Calculated properties

According to r²SCAN, intermetallic Pt₂CuGa (#139) has a volume of the conventional unit cell (Z = 2) of 111.4 Å³.

According to r2SCAN+U, the thallium silver cobalt fluoride TlAg₂CoF₈ (#10) has a unit cell volume of 180.2 Å³ and a number of formula units Z of 1.

At the LDA level, SnGaSbO₆ (#102) shows a cell volume of 197.5 Å³ and a number of formula units Z of 2.

According to HSE06+D3(BJ), Sn₂S₃Se (#12) has a unit cell volume of 547.4 Å³ and a number of formula units Z of 4.